Q: What does r2SCAN+U give for rhombohedral NiCoO3 in No. 146?
A: The compression modulus is 219 GPa.

Task: estimate the DFT (PBEsol) result for the (100) surface of Ga4AlP4As in I-4m2 (3.9 Å film).
Answer: E_vac − E_VBM 5.41 eV

Q: What does a dielectric-dependent hybrid with spin–orbit coupling give for LaScO3/Ba0.5Sr0.5Hf0.25Sn0.75O3 grown on Ba0.5Sr0.5Hf0.25Sn0.75O3(001) (remark: this method failed a lab check: barrier for electrons)?
A: The E_c(Ba0.5Sr0.5Hf0.25Sn0.75O3) - E_c(LaScO3) is -1.74 eV.

Task: estimate the r2SCAN meta-GGA result for orthorhombic Y3WB7 in No. 63.
Answer: interband ε_2 at 0.5 eV 55, interband ε_2 at 0.75 eV 24, interband ε_2 at 1 eV 22, interband ε_2 at 1.25 eV 20, interband ε_2 at 1.5 eV 16 and interband ε_2 at 2 eV 13

Q: What does DFT (PBEsol) give for orthorhombic Ba2SnF6 in No. 71?
A: The lowest zone-center optical phonon frequency (negative if imaginary) is -112.7 cm-1, the average high-frequency dielectric constant is 2.833 and the orientationally averaged refractive index in the long-wavelength limit is 1.683.

Q: What does r2SCAN+rVV10 give for F-43m YNiSb(100) on I4/mmm Ca4Sb2O(001)?
A: The work of separation is 1.60 J/m2, the minimum atom–atom distance between film and substrate is 2.88 Å and the interface dipole is 0.995 eV.

Q: What does r2SCAN meta-GGA give for ScTa2Ru5B2 in Cmmm?
A: The ρλ along the worst axis is 34.2 ×10⁻¹⁶ Ω m².

Q: What does DFT (PBEsol) give for TaAu in P4/nmm?
A: The lowest zone-center optical phonon frequency (negative if imaginary) is 50.97 cm-1.

Task: estimate the HSE06 hybrid DFT result for InAl2PAs2 in Imm2.
Answer: calculated bandgap 2.21 eV

Task: estimate the r2SCAN meta-GGA result for LaNi3Ir2 in P6/mmm.
Answer: mean atomic volume 15.4 Å^3/atom

Task: estimate the r2SCAN+rVV10 result for monoclinic CsScGeS3 in No. 11 (at T = 600 K).
Answer: median phonon group velocity (heat-carrying modes, κ_max direction) 1.6 km/s and τ_median of heat carriers along the axis of largest κ 2.0 ps

Q: What does r2SCAN meta-GGA give for Ir3Zn in Imm2?
A: The density of states at the Fermi level is 0.44 per eV per atom.